First-principles data

Zr2SnC MAX phase in P6_3/mmc, No. 194 by Ziman's formula (on r²SCAN's electron-phonon coupling, with PBEsol's spin-orbit correction) => phonon-limited TCR at 300 K (r2SCAN, including any SOC correction) 0.384 % per K
AcCdIn in C2/m, No. 12 by Ziman's formula (on r²SCAN's electron-phonon coupling, with PBEsol's spin-orbit correction) => phonon-limited TCR at 300 K (r2SCAN, including any SOC correction) 0.340 % per K
Hf3O in R-3c by Ziman's formula (on r²SCAN's electron-phonon coupling, with PBEsol's spin-orbit correction) => phonon-limited TCR at 300 K (r2SCAN, including any SOC correction) 0.365 % per K
Hf3AlN in Cmcm, No. 63 by Ziman's formula (on r²SCAN's electron-phonon coupling, with PBEsol's spin-orbit correction) => phonon-limited TCR at 300 K (r2SCAN, including any SOC correction) 0.381 % per K